Q: What does a learned potential, on a structure that the potential relaxed and DFT didn't give for CdW₂V₂Ti₂ in No. 139?
A: The V_MLIP (MLIP-relaxed geometry, not DFT-relaxed) is 15.92 Å^3/atom, the formation energy from a machine-learning potential on its own relaxed structure without DFT relaxation is -0.018 eV per atom and the MLIP energy above competing phases (MLIP-relaxed structure, no DFT relaxation) is 60 meV/atom.

Task: estimate the a learned potential, on a structure that the potential relaxed and DFT didn't result for SiONH in No. 146.
Answer: V_MLIP (MLIP-relaxed geometry, not DFT-relaxed) 13.53 Å^3/atom, formation energy from a machine-learning potential on its own relaxed structure without DFT relaxation -1.625 eV per atom and MLIP energy above competing phases (MLIP-relaxed structure, no DFT relaxation) 46 meV/atom